Within r2SCAN+rVV10, K₃Sc₂UTe₆ (space group C2/m) is found to have a ΔE to next VB (same spin) of 0.00 eV.
Mn₁₁Ta₄O₂₁ (space group P3̄c1) was studied in r2SCAN+U, where its ΔE to next VB (same spin) equals 0.05 eV.